DFT results

We ran DFT (r2SCAN) on the (01-12) face of intermetallic Sc4Ru3Al [No. 166] (terminated by a half-occupied layer of Ru, with 2 Sc beneath) and found that its work function is 3.72 eV. We ran DFT (r2SCAN) on intermetallic Hf2Al3 [No. 83] and found that its nearest neighbours (Hf–Al) is 2.78 Å and its nearest neighbours (Al–Al) is 2.83 Å.